{"compound": "AgReO4", "space_group": "P3121", "system": "element: O", "method": "r2SCAN, with a core hole", "mean O 1s binding energy with a core hole [eV]": 529.65, "range of the O 1s binding energies over the sites [eV]": 0.17}
{"compound": "K3CuMo2O8", "space_group": "#15", "system": "element: O", "method": "r2SCAN, with a core hole", "mean O 1s binding energy with a core hole [eV]": 530.19, "range of the O 1s binding energies over the sites [eV]": 0.70}
{"compound": "SbNTeO7", "space_group": "#5", "system": "element: O", "method": "r2SCAN, with a core hole", "mean O 1s binding energy with a core hole [eV]": 529.07}
{"compound": "Li4O(SO4)", "space_group": "#216", "system": "element: O", "method": "r2SCAN, with a core hole", "mean O 1s binding energy with a core hole [eV]": 531.13, "range of the O 1s binding energies over the sites [eV]": 5.17}